* calcite-type ferric borate, gap: own, wavelength: 1150, thickness: 200: r2SCAN+U with independent particles and r2SCAN+U's gap variation of the optical absorption onset with polarisation 0.05 eV, absorption coefficient at 1150 nm 0.00 per μm, photovoltaic efficiency limit for an absorber thickness of 200 nm 7.7 %, high-frequency dielectric constant ε∞ in the independent-particle approximation 4.67